Computed values

At the r²SCAN level, cubic CaIr₄Sr [F4̄3m] shows a ħω_p (intraband, unscreened) of 3.73 eV, a lowest plasmon frequency of 7.09 eV, a plasmonic quality factor −ε_1/ε_2 at 633 nm of 0.41, a solar absorptance α_s (opaque) of 32 %, a VLT (10 nm film) of 14 % and a mean imaginary part of the interband dielectric function from 800 to 2500 nm of 48. At the r²SCAN level, orthorhombic IrRh₅Sc₆ [Cmmm] shows a ħω_p (intraband, unscreened) of 4.03 eV, a lowest principal unscreened plasma frequency of 3.95 eV, a lowest plasmon frequency of 11.09 eV, a plasmonic quality factor −ε_1/ε_2 at 633 nm of 0.67, a solar absorptance α_s (opaque) of 40 % and a VLT (10 nm film) of 46 %. According to r2SCAN+rVV10, CoRhTe4 [P2/m] has a ħω_p (intraband, unscreened) of 4.44 eV, a lowest principal unscreened plasma frequency of 3.38 eV, a lowest plasmon frequency of 18.96 eV, a solar absorptance α_s (opaque) of 43 %, a VLT (10 nm film) of 22 % and a hyperbolic spectral bandwidth Δ(ħω) of 0.00 eV. According to r²SCAN, tetragonal Fe₂Mo₂Y [I4/mmm] has a ħω_p (intraband, unscreened) of 3.67 eV, a lowest principal unscreened plasma frequency of 3.24 eV, a lowest plasmon frequency of 15.93 eV, a solar absorptance α_s (opaque) of 42 %, a VLT (10 nm film) of 13 % and a hyperbolic spectral bandwidth Δ(ħω) of 0.00 eV. At the r²SCAN level, monoclinic Bi₃Ge₂Pt₄ [C2/m] shows a ħω_p (intraband, unscreened) of 4.78 eV, a lowest principal unscreened plasma frequency of 3.15 eV, a lowest plasmon frequency of 17.57 eV, a plasmonic quality factor −ε_1/ε_2 at 633 nm of 0.15, a solar absorptance α_s (opaque) of 36 % and a VLT (10 nm film) of 17 %. According to r²SCAN, orthorhombic Fe₂Pd₃Pt [Cmmm] has a ħω_p (intraband, unscreened) of 5.26 eV, a lowest principal unscreened plasma frequency of 4.97 eV, a plasmonic quality factor −ε_1/ε_2 at 633 nm of 0.27, a solar absorptance α_s (opaque) of 33 %, a VLT (10 nm film) of 17 % and a hyperbolic spectral bandwidth Δ(ħω) of 0.00 eV. At the r²SCAN level, rhombohedral As₃Sc₈SiTe₄ [R3̄m] shows a ħω_p (intraband, unscreened) of 3.52 eV, a lowest principal unscreened plasma frequency of 2.61 eV, a lowest plasmon frequency of 16.83 eV, a solar absorptance α_s (opaque) of 61 %, a VLT (10 nm film) of 41 % and a hyperbolic spectral bandwidth Δ(ħω) of 0.19 eV. According to r²SCAN, orthorhombic CuIn₂Mg [Cmcm] has a ħω_p (intraband, unscreened) of 6.36 eV, a lowest principal unscreened plasma frequency of 5.39 eV, a lowest plasmon frequency of 11.94 eV, a plasmonic quality factor −ε_1/ε_2 at 633 nm of 0.50, a solar absorptance α_s (opaque) of 26 % and a VLT (10 nm film) of 12 %.